## Pb3Sn3Se5Te (space group #12)
DFT (PBEsol) results
unit cell volume (24 atoms): 678.2 Å³
volume per atom: 28.26 Å³